Computed values

Gd2GeAt2 [R-3m] was studied in r²SCAN+rVV10, where its energy separation to the next valence band of the same spin equals 0.00 eV. Within r²SCAN+U, Ni3Fe4(PO4)6 [P-1, #2] is found to have an energy separation to the next valence band of the same spin of 0.00 eV. Within r²SCAN+rVV10, Cu2MnSnTe4 [I-42m, #121] is found to have an energy separation to the next valence band of the same spin of 0.01 eV. Within r²SCAN+U, Li3FeIn2O6 [C2/m, #12] is found to have an energy separation to the next valence band of the same spin of 0.04 eV.